{"formula": "HgCd2Se3", "sg": "Cc, #9", "case": "substitutional lanthanum impurity at the mercury site, in the growth that favours it most", "xc": "r²SCAN+rVV10 with HSE06 band edges", "formation energy with Fermi level in mid gap [eV]": 1.03}
{"formula": "SrMgSi", "sg": "Pnma, #62", "case": "magnesium self-interstitial, in the growth that favours it most", "xc": "r²SCAN with HSE06 band edges", "remark": "further charges may be stable", "formation energy with Fermi level in mid gap [eV]": 2.41}
{"formula": "Ag2ZnSnTe4", "sg": "I-4, #82", "case": "zinc vacancy, in the growth that favours it most", "xc": "r²SCAN+rVV10 with HSE06 band edges", "formation energy with Fermi level in mid gap [eV]": 0.57}
{"formula": "Ag2Ga2SeS3", "sg": "C2, #5", "case": "selenium-on-sulfur antisite, site 4c at 0.25 0.23 0.29, in the growth that favours it most", "xc": "r²SCAN with HSE06 band edges", "formation energy with Fermi level in mid gap [eV]": 0.03}
{"formula": "HgZnS2", "sg": "Cm", "case": "S vacancy, site 2a at 0.44 0 0.78, in the growth that favours it most", "xc": "r²SCAN with HSE06 band edges", "formation energy with Fermi level in mid gap [eV]": 1.13}
{"formula": "tetragonal Sr2ZnMoO6", "case": "substitutional fluorine impurity at the oxygen site, site 8h at 0.22 0.3 0, in the growth that favours it most", "xc": "r²SCAN with HSE06 band edges", "remark": "further charges may be stable", "formation energy with Fermi level in mid gap [eV]": -0.65}
{"formula": "SrMgGe", "sg": "Pnma", "case": "N on Ge's site, in the growth that favours it most", "xc": "r²SCAN with HSE06 band edges", "formation energy with Fermi level in mid gap [eV]": 1.79}
{"formula": "Cs2GeCl6", "sg": "Fm-3m, #225", "case": "substitutional antimony impurity at the germanium site, in the growth that favours it most", "xc": "r²SCAN+rVV10 with HSE06 band edges", "formation energy with Fermi level in mid gap [eV]": 0.13}
{"formula": "KZn4P3", "sg": "R-3m, #166", "case": "substitutional carbon impurity at the phosphorus site, site 3b at 0 0 0.5, in the growth that favours it most", "xc": "r²SCAN with HSE06 band edges", "formation energy with Fermi level in mid gap [eV]": 2.01}
{"formula": "BiCdS2Br", "sg": "C2/m, #12", "case": "sulfur-on-bromine antisite, in the growth that favours it most", "xc": "r²SCAN with HSE06 band edges", "formation energy with Fermi level in mid gap [eV]": 0.74}
{"formula": "wurtzite CdS", "sg": "P63mc, #186", "case": "substitutional yttrium impurity at the cadmium site, in the growth that favours it most", "xc": "r²SCAN+rVV10 with HSE06 band edges", "remark": "further charges may be stable", "formation energy with Fermi level in mid gap [eV]": 0.26}
{"formula": "ZnWO3F2", "sg": "Cmcm, #63", "case": "substitutional lithium impurity at the zinc site, in the growth that favours it most", "xc": "r²SCAN with HSE06 band edges", "remark": "further charges may be stable", "formation energy with Fermi level in mid gap [eV]": 0.72}
{"formula": "Sr2CaWO6", "sg": "P21/c, #14", "case": "substitutional lithium impurity at the strontium site, in the growth that favours it most", "xc": "r²SCAN with HSE06 band edges", "formation energy with Fermi level in mid gap [eV]": 0.96}
{"formula": "Ti2Rh2SbAs", "sg": "Pm, #6", "case": "substitutional sulfur impurity at the arsenic site, site 1b at 0.12 0.5 0.87, in the growth that favours it most", "xc": "r²SCAN with HSE06 band edges", "formation energy with Fermi level in mid gap [eV]": 1.51}
{"formula": "Al2(CN2)3", "sg": "R-3c, #167", "case": "substitutional titanium impurity at the aluminum site, in equilibrium with the phases into which the crystal would decompose", "xc": "r²SCAN with HSE06 band edges", "formation energy with Fermi level in mid gap [eV]": 0.81}
{"formula": "Ba2CaPd3O6", "sg": "Fmmm", "case": "Sm on Ca's site, in the growth that favours it most", "xc": "r²SCAN with HSE06 band edges", "remark": "further charges may be stable", "formation energy with Fermi level in mid gap [eV]": 0.86}
{"formula": "K5AuP2", "sg": "P63/mmc, #194", "case": "potassium vacancy, site 4f at 1/3 2/3 0.05, in the growth that favours it most", "xc": "r²SCAN+rVV10 with HSE06 band edges", "remark": "further charges may be stable", "formation energy with Fermi level in mid gap [eV]": 0.49}
{"formula": "Sb2O3", "sg": "Pccn, #56", "case": "lithium interstitial, in the growth that favours it most", "xc": "r²SCAN with HSE06 band edges", "remark": "further charges may be stable", "formation energy with Fermi level in mid gap [eV]": 0.80}
{"formula": "In2TiO5", "sg": "Pnma", "case": "In on Ti's site, in the growth that favours it most", "xc": "r²SCAN with HSE06 band edges", "formation energy with Fermi level in mid gap [eV]": 2.05}
{"formula": "Bi2S6O21", "sg": "P-1, #2", "case": "substitutional lead impurity at the bismuth site, site 2i at 0.09 0.09 0.27, in the growth that favours it most", "xc": "r²SCAN+rVV10 with HSE06 band edges", "remark": "further charges may be stable", "formation energy with Fermi level in mid gap [eV]": -0.29}
{"formula": "Y6SeO12", "sg": "R-3, #148", "case": "yttrium vacancy, in equilibrium with the phases into which the crystal would decompose", "xc": "r²SCAN with HSE06 band edges", "formation energy with Fermi level in mid gap [eV]": 4.28}
{"formula": "Ca2ZrO4", "sg": "Pbam, #55", "case": "substitutional fluorine impurity at the oxygen site, site 4h at 0.14 0.81 0.5, in the growth that favours it most", "xc": "r²SCAN with HSE06 band edges", "remark": "further charges may be stable", "formation energy with Fermi level in mid gap [eV]": -1.03}
{"formula": "BeGeN2", "sg": "I-42d, #122", "case": "nitrogen-on-germanium antisite, in equilibrium with the phases into which the crystal would decompose", "xc": "r²SCAN with HSE06 band edges", "formation energy with Fermi level in mid gap [eV]": 7.57}
{"formula": "Cs2SO4", "sg": "Pnma", "case": "N on O's site, site 4c at 0.2 0.25 0.45, in the growth that favours it most", "xc": "r²SCAN with HSE06 band edges", "formation energy with Fermi level in mid gap [eV]": 2.96}
{"formula": "Cu2WO4", "sg": "P-1", "case": "Mg on Cu's site, site 2i at 0.22 0.7 0.4, in the growth that favours it most", "xc": "r²SCAN with HSE06 band edges", "remark": "further charges may be stable", "formation energy with Fermi level in mid gap [eV]": 1.45}
{"formula": "Au2(Se2O5)(SeO3)2", "sg": "C2/c, #15", "case": "substitutional nitrogen impurity at the oxygen site, site 8f at 0.1 0.01 0.5, in equilibrium with the phases into which the crystal would decompose", "xc": "r²SCAN with HSE06 band edges", "formation energy with Fermi level in mid gap [eV]": 4.07}
{"formula": "CaCo2O4", "sg": "Pnma", "case": "Y on Ca's site, in the growth that favours it most", "xc": "r²SCAN with HSE06 band edges", "remark": "further charges may be stable", "formation energy with Fermi level in mid gap [eV]": 0.58}
{"formula": "Al4Sb3As", "sg": "P-43m, #215", "case": "substitutional oxygen impurity at the arsenic site, in the growth that favours it most", "xc": "r²SCAN+rVV10 with HSE06 band edges", "remark": "further charges may be stable", "formation energy with Fermi level in mid gap [eV]": 3.33}
{"formula": "Ca2NF", "sg": "Fd-3m, #227", "case": "calcium self-interstitial, in the growth that favours it most", "xc": "r²SCAN with HSE06 band edges", "remark": "further charges may be stable", "formation energy with Fermi level in mid gap [eV]": 4.88}
{"formula": "MgGe2O5", "sg": "P-1, #2", "case": "oxygen self-interstitial, in the growth that favours it most", "xc": "r²SCAN with HSE06 band edges", "formation energy with Fermi level in mid gap [eV]": 3.76}
{"formula": "gamma-TeO2", "case": "copper interstitial, in the growth that favours it most", "xc": "r²SCAN with HSE06 band edges", "formation energy with Fermi level in mid gap [eV]": 0.93}
{"formula": "Cd4TeSe3", "sg": "R3m, #160", "case": "selenium vacancy, site 3a at 0 0 0.56, in the growth that favours it most", "xc": "r²SCAN+rVV10 with HSE06 band edges", "remark": "further charges may be stable", "formation energy with Fermi level in mid gap [eV]": 1.56}